Calculated properties

| formula | space group | case | functional | remark | result | observed |
|---|---|---|---|---|---|---|
| tetragonal S3 Sr1 | P-421m | - | r2SCAN meta-GGA | - | electric field gradient V_zz at Sr -1.57 ×10²¹ V/m²; electric field gradient asymmetry η at the strontium nucleus 0.00; magnitude of the Sr quadrupole coupling constant 11.6 MHz; maximum strontium nuclear quadrupole resonance (NQR) frequency 1.93 MHz | - |
| triclinic Au2 O5 Ti1 Zr1 | P-1 | - | r²SCAN+U | - | theoretical density 7.74 g/cm3; signed distance to the hull of all other phases (positive above) 128 meV/atom | - |
| Ba2Sr3Ge4 | P21/c | - | r2SCAN meta-GGA | - | electric field gradient V_zz at Ba 10.1 ×10²¹ V/m²; electric field gradient asymmetry η at the barium nucleus 0.83; magnitude of the Ba quadrupole coupling constant 57.7 MHz; maximum barium nuclear quadrupole resonance (NQR) frequency 32.0 MHz | - |
| (11-20)-oriented beta-CuI surface | P63mc | top layer CuI, then CuI, from the bulk band edges | HSE06 hybrid DFT | - | E_vac − E_CBM 2.74 eV | CuI (F-43m): surface electron affinity 3 eV |
| Sr2Ca2P2O | I4/mmm | - | r2SCAN meta-GGA | - | square root of the per-axis mean-square displacement (MSD) of Sr at 0 K 0.045 Å; square root of the per-axis mean-square displacement (MSD) of Ca at 0 K 0.051 Å; square root of the per-axis mean-square displacement (MSD) of P at 0 K 0.054 Å; square root of the per-axis mean-square displacement (MSD) of O at 0 K 0.060 Å | - |
| orthorhombic Ge1 Ni5 | Cmmm | - | SevenNet-l3i5 (machine-learned potential) | - | VRH shear modulus G 66.57 GPa; Young's modulus (Voigt–Reuss–Hill average) 179.3 GPa; Hill-averaged Poisson ratio 0.347; longitudinal wave speed c_L in a polycrystal 5.595 km/s; isotropic aggregate V_S 2.709 km/s; Debye temperature from elastic constants 405.5 K | - |
| monoclinic Ag1 Cu3 Zn1 | C2/c | - | DFT (PBEsol) | - | lowest Γ-point phonon frequency excluding acoustic modes (imaginary reported as negative) 58.23 cm⁻¹ | - |
| monoclinic Mg1 O6 Pd1 Y2 | P21/c | electron transport | r²SCAN with spin–orbit coupling | - | thermopower at 600 K for a doping level of 1e+18 cm⁻³ -782 μV K⁻¹; thermopower at 600 K for a doping level of 1e+19 cm⁻³ -583 μV K⁻¹; thermopower at 600 K for a doping level of 1e+20 cm⁻³ -385 μV K⁻¹; thermopower at 600 K for a doping level of 1e+21 cm⁻³ -191 μV K⁻¹ | - |
| Ba0.35Ca0.65WO4 | C2/c | random alloy | r2SCAN meta-GGA | - | average nearest-neighbor distance d(Ba–O) 2.70 Å; average nearest-neighbor distance d(Ca–O) 2.50 Å | - |
| hexagonal Ba1 Cl1 H1 O1 | P63mc | same cell size and shape as BaHOBr | r²SCAN+D3(BJ) | - | lowest Γ-point phonon frequency excluding acoustic modes (imaginary reported as negative) 26.50 cm⁻¹; mean clamped-ion dielectric constant 2.568; long-wavelength refractive index n_∞ averaged over polarisation directions 1.603; refractive index difference n_e − n_o -0.027 | - |
| SrH2 | P63/mmc | holes | r²SCAN with spin–orbit coupling | - | thermopower at 600 K for a doping level of 1e+18 cm⁻³ 505 μV K⁻¹; thermopower at 600 K for a doping level of 1e+19 cm⁻³ 309 μV K⁻¹; thermopower at 600 K for a doping level of 1e+20 cm⁻³ 128 μV K⁻¹ | - |
| trigonal Ge1 In2 Mg1 O5 | P3m1 | - | rev-vdW-DF2 | - | mean atomic volume 12.8 Å3/atom | - |
| monoclinic B2 Mg1 O5 Sr1 | P21/c | - | r2SCAN meta-GGA | - | slope of E_g versus pressure 84.8 meV/GPa; calculated V(dE_g/dV) -6.66 eV; calculated derivative of the smallest direct gap with respect to ln V -6.62 eV; bulk modulus B 78.5 GPa | - |
| tetragonal Ca1 Ga6 | P4/mmm | - | r2SCAN meta-GGA | - | electric field gradient V_zz at Ca -0.36 ×10²¹ V/m²; electric field gradient asymmetry η at the calcium nucleus 0.00; magnitude of the Ca quadrupole coupling constant 0.354 MHz; maximum calcium nuclear quadrupole resonance (NQR) frequency 0.076 MHz | - |
| orthorhombic Cr1 Fe2 Rh3 | Cmmm | - | r2SCAN meta-GGA | - | enthalpy of formation -0.16 eV per atom | - |
| cubic Ge1 Mg6 O8 | Fm-3m | N_O, 24e site (0.23, 0, 0) | HSE06 hybrid DFT | - | acceptor ionization energy (1-/0) 2.58 eV; acceptor level (1-/0) below E_c 3.60 eV | - |
| monoclinic K1 P2 Sb1 Se6 | P21 | - | r²SCAN+rVV10 | without LO-TO splitting | ω_max(Γ) 517 cm⁻¹ | - |
| orthorhombic S2 Sc2 Se1 | Immm | neutral Va_Sc, scandium-rich environment | r2SCAN meta-GGA | - | formation energy E_f 8.37 eV | - |
| Ta2NiS5 | Cmcm | - | r²SCAN+rVV10 | - | ħω_p 0.61 eV; square root of the mean-square Fermi velocity 1.69 ×10⁵ m/s; ρ·λ 251 ×10⁻¹⁶ Ω m²; ω_p,min 0.11 eV; largest principal plasma frequency 0.98 eV; figure of merit ρλ along the optimal transport axis 102 ×10⁻¹⁶ Ω m² | - |
| triclinic Li2C2N8·2H2O | P-1 | - | HSE06 hybrid DFT | - | calculated band-gap energy 5.55 eV | - |
| trigonal O6 P1 Pb1 Pt1 | P312 | - | HSE06 hybrid DFT | - | lowest Γ-point phonon frequency excluding acoustic modes (imaginary reported as negative) 108.4 cm⁻¹ | - |
| cubic Mo1 Nb1 O6 Sr2 | Fm-3m | - | r²SCAN+U | - | electric field gradient V_zz at O 1.76 ×10²¹ V/m²; electric field gradient asymmetry η at the oxygen nucleus 0.17; magnitude of the O quadrupole coupling constant 1.09 MHz; maximum oxygen nuclear quadrupole resonance (NQR) frequency 0.326 MHz | - |
| Sr5Sb2OTe | P4/mmm | - | HSE06 hybrid DFT | - | calculated smallest direct gap 1.510 eV; harmonic mean of the directional hole effective masses 0.259 mₑ; VRH shear modulus G 25.82 GPa; Young's modulus (Voigt–Reuss–Hill average) 63.82 GPa; elastic stiffness c11 82.91 GPa; elastic stiffness c12 21.06 GPa | - |
| Fd-3m La2Hf2O7(110) on F-43m ZnTe(110) | - | - | r²SCAN+rVV10 with HSE06 band edges | - | VBO (La2Hf2O7 − ZnTe) -2.30 eV; CBO (La2Hf2O7 − ZnTe) 1.57 eV | - |